[r²SCAN] ZnCuAgSiTe₄ (I4̄, tetragonal): theoretical density = 5.72 g/cm³, decomposition energy ΔE_d (compound minus competing phases) = 0 meV/atom, E_coh per atom = 2.98 eV atom⁻¹
[r²SCAN] ScMg₂BiO₆ (R3, rhombohedral): theoretical density = 5.75 g/cm³, decomposition energy ΔE_d (compound minus competing phases) = 5 meV/atom, E_coh per atom = 5.16 eV atom⁻¹
[GGA-PBEsol] Zr₃O₂ (Amm2, orthorhombic): theoretical density = 6.88 g/cm³, decomposition energy ΔE_d (compound minus competing phases) = 40 meV/atom, DOS at E_F = 0.21 per eV per atom
[r2SCAN+rVV10] amorphous Si71Al29 oxide (remark: a learned potential made the glass): density (d) = 2.374 g/cm³, Young's modulus = 74.148 GPa, average cation CN = 4.053, mean bond length = 1.662 angstrom, per-atom formation energy = -2.999 eV atom⁻¹
[r2SCAN+rVV10] PbC₂O₄·2H₂O (Pnma, orthorhombic): theoretical density = 4.06 g/cm³
[r2SCAN+rVV10] a-Te₇₈Ge₁₄As₈ (remark: a learned potential made the glass): mass per unit volume = 5.44 g/cm³
[r²SCAN] gadolinium scandium oxide (GdScO₃) (Pnma, orthorhombic): theoretical density = 6.64 g/cm³, E_coh per atom = 7.11 eV atom⁻¹; vs measured: density = 6.638 g/cm³ (perovskite, from unit-cell volume)
[r²SCAN] PdNi₅C₂ (C2, monoclinic): theoretical density = 8.605 g/cm³, mean nearest-neighbour distance = 1.888 angstrom, cell length a = 8.219 angstrom, cell length b = 4.563 angstrom, c-axis length = 5.055 angstrom, β angle of the conventional unit cell = 120.3 °
[r²SCAN] Cu₂O₅Se (Fddd, orthorhombic): theoretical density = 4.95 g/cm³, decomposition energy ΔE_d (compound minus competing phases) = 74 meV/atom, E_coh per atom = 3.70 eV atom⁻¹
[r²SCAN] HfGdLiO₄ (C2/m, monoclinic): theoretical density = 7.49 g/cm³, decomposition energy ΔE_d (compound minus competing phases) = 8 meV/atom, E_coh per atom = 6.77 eV atom⁻¹
[r²SCAN] LaScB₂O₆ (R3̄, rhombohedral): theoretical density = 4.24 g/cm³, decomposition energy ΔE_d (compound minus competing phases) = 16 meV/atom, E_coh per atom = 7.03 eV atom⁻¹
[r²SCAN] GaLaBa₂O₅ (P2₁/c, monoclinic): theoretical density = 5.96 g/cm³, decomposition energy ΔE_d (compound minus competing phases) = -8 meV/atom, E_coh per atom = 5.74 eV atom⁻¹